Simulation summary

Q: What does r²SCAN give for LaZnAl intermetallic [Imm2, #44]?
A: The conventional cell volume (12 atoms) is 276.2 Å³.

Q: What does r²SCAN give for In$_{2}$AuBi$_{3}$ intermetallic [Cm, #8]?
A: The unit cell volume (12 atoms) is 342.2 Å³.

Task: estimate the r2SCAN+rVV10 result for C$_{8}$H$_{6}$N$_{2}$ [P2$_{1}$2$_{1}$2$_{1}$, #19].
Answer: cell volume (64 atoms) 601.6 Å³ and volume per atom 9.400 Å³

Task: estimate the r²SCAN result for UAl3C3 [P63/mmc].
Answer: unit cell volume 175.3 Å³ and number of atoms in the cell 14

Q: What does PET-OMAD-S (machine-learned potential) give for As$_{4}$Ga$_{5}$Sb [I$\bar{4}$m2, #119]?
A: The unit cell volume (20 atoms) is 476.1 Å³.

Task: estimate the r²SCAN result for potassium lithium neptunium oxide (K$_{4}$LiNp$_{3}$O$_{12}$) [Im$\bar{3}$m, #229].
Answer: volume of the unit cell 614.0 Å³ and number of formula units Z 2

Q: What does vdW-DF-C09 give for Ni$_{4}$AuIn intermetallic [C2/m, #12]?
A: The cell volume V is 156.7 Å³, the number of formula units Z is 2 and the volume per atom is 13.06 Å³.

Q: What does PET-OMat-S (machine-learned potential) give for Hg3Zn3Se4Te2 [Cm]?
A: The unit cell volume (Z = 2) is 698.3 Å³ and the volume per atom is 29.10 Å³.

Q: What does HSE06 give for zirconium aluminum nitride (Zr$_{3}$AlN) [Cmcm, #63]?
A: The unit-cell volume is 346.5 Å³ and the number of atoms in the cell is 20.

Q: What does PBE give for CaMgNi3Si [R3m]?
A: The cell volume (hexagonal axes, Z = 3) is 262.8 Å³.

Q: What does PET-OMat-S (machine-learned potential) give for ZrTiCSe [R3m]?
A: The unit cell volume (hexagonal axes, Z = 3) is 179.9 Å³.

Task: estimate the r²SCAN result for tantalum niobium carbide (TaNb$_{4}$C$_{4}$) [I4/m, #87].
Answer: cell volume (Z = 2) 221.2 Å³

Task: estimate the r²SCAN result for thulium cadmium nitride (Tm$_{3}$CdN) [Pm$\bar{3}$m, #221].
Answer: cell volume 104.8 Å³, number of atoms in the cell 5 and volume per atom 20.97 Å³

Q: What does rVV10 give for SnSb2S2Te2 [R3m]?
A: The volume of the conventional unit cell (hexagonal axes, 21 atoms) is 620.0 Å³.

Q: What does r2SCAN+rVV10 give for CuAu-ordered GaInSb$_{2}$?
A: The volume of the unit cell is 125.9 Å³, the number of formula units Z is 1 and the volume per atom is 31.48 Å³.

Task: estimate the PBEsol result for ordered LaTe$_{0.5}$Se$_{0.25}$S$_{0.25}$ [No. 10].
Answer: conventional cell volume (8 atoms) 233.1 Å³

Task: estimate the MACE-MPA-0 (machine-learned potential) result for titanium vanadium oxide (TiVO$_{4}$) [Pmn2$_{1}$, #31].
Answer: cell volume (Z = 2) 204.2 Å³ and volume per atom 17.02 Å³

Task: estimate the PBEsol result for cobalt ruthenium antimonide (CoRu$_{2}$Sb) [Fm$\bar{3}$m, #225].
Answer: volume of the conventional unit cell 227.0 Å³ and number of atoms in the cell 16

Q: What does r2SCAN+rVV10 give for Zn3OF4 [P-4m2]?
A: The volume of the unit cell is 113.6 Å³ and the number of atoms in the cell is 8.

Task: estimate the r2SCAN+rVV10 result for SSbU [P4/nmm, #129].
Answer: volume of the conventional unit cell 145.8 Å³ and number of atoms in the cell 6

Task: estimate the HSE06+D3 result for SbAsTe3 [C2/m].
Answer: volume of the conventional unit cell (Z = 4) 617.7 Å³ and volume per atom 30.89 Å³

Q: What does r2SCAN+rVV10 give for INbO$_{2}$ [Ama2, #40]?
A: The unit cell volume (Z = 4) is 309.0 Å³.

Q: What does PET-OMat-S (machine-learned potential) give for Cu3BS4 [I-42m]?
A: The cell volume V (16 atoms) is 254.7 Å³.

Q: What does vdW-DF3-opt2 give for strontium nickel ruthenium germanide (SrNiRuGe$_{2}$) [F222, #22]?
A: The unit cell volume is 365.4 Å³, the number of atoms in the cell is 20 and the volume per atom is 18.27 Å³.

Task: estimate the r²SCAN result for barium palladium zinc phosphide (Ba$_{2}$Pd$_{7}$ZnP$_{3}$) [I$\bar{4}$m2, #119].
Answer: volume of the unit cell 482.6 Å³ and number of atoms in the cell 26

Task: estimate the r²SCAN result for Ba$_{6}$InGa$_{2}$ intermetallic [Immm, #71].
Answer: unit-cell volume (36 atoms) 1607 Å³ and volume per atom 44.65 Å³

Task: estimate the LDA result for RuO2 [P42/mnm].
Answer: volume of the unit cell (6 atoms) 60.59 Å³ and volume per atom 10.10 Å³

Q: What does r²SCAN give for Ti2MnPd3Cd2 [Fmmm] (remark: doubtful)?
A: The volume of the conventional unit cell is 528.6 Å³, the number of formula units Z is 4 and the volume per atom is 16.52 Å³.

Task: estimate the r²SCAN result for CuIn intermetallic [P6/mmm, #191].
Answer: volume of the conventional unit cell 110.4 Å³ and number of formula units Z 3

Task: estimate the PBEsol result for InBP2 [P-4m2].
Answer: volume of the unit cell 70.00 Å³ and number of atoms in the cell 4

Task: estimate the PBEsol result for AsIrSe [P2$_{1}$3, #198].
Answer: unit cell volume (Z = 4) 209.3 Å³

Task: estimate the r²SCAN result for hexagonal Al$_{4}$C$_{4}$Si.
Answer: unit-cell volume (Z = 2) 201.8 Å³